vdW-DF2 predicts that L12 PdCu3 (Pm-3m, No. 221) has a unit cell volume (Z = 1) of 56.83 Å³ and a volume per atom of 14.21 Å³.

r²SCAN predicts that orthorhombic ordered Mg0.5Zn0.5S (Pna21, No. 33) has a unit cell volume of 337.9 Å³ and a number of atoms in the cell of 16.

r²SCAN gives Sc2ZrNiCu2Ga3 (Ima2) a unit cell volume (Z = 4) of 571.8 Å³.

GFN1-xTB (tight binding) predicts that monoclinic Ga7BN8 (Pm, No. 6) has a unit cell volume of 188.9 Å³ and a number of atoms in the cell of 16.

Stillinger-Weber (force field) gives trigonal Cd3S2Se (P3m1, No. 156) a unit cell volume (12 atoms) of 309.1 Å³.

r²SCAN+U gives monoclinic CoMn2O5 (P21, No. 4) a unit cell volume (Z = 4) of 326.4 Å³.

r²SCAN predicts that monoclinic Hf3As (C2/c, No. 15) has a unit cell volume (Z = 16) of 1276 Å³.

r²SCAN+SOC predicts that rhombohedral LaTaC2 (R-3m, No. 166) has a unit cell volume (hexagonal axes) of 175.0 Å³ and a number of atoms in the cell of 12.

MACE-MPA-0 (machine-learned potential) predicts that Sc2MgCdGa2O8 (Pm) has a unit cell volume (14 atoms) of 170.6 Å³.

PBEsol gives hexagonal CoNi (P-6m2, No. 187) a unit cell volume of 20.78 Å³ and a number of formula units Z of 1.

LDA predicts that rock-salt lanthanum monoselenide has a unit cell volume of 215.4 Å³, a number of formula units Z of 4 and a volume per atom of 26.93 Å³.

LDA gives trigonal CdZnSSe (P3m1, No. 156) a unit cell volume of 90.39 Å³, a number of formula units Z of 1 and a volume per atom of 22.60 Å³.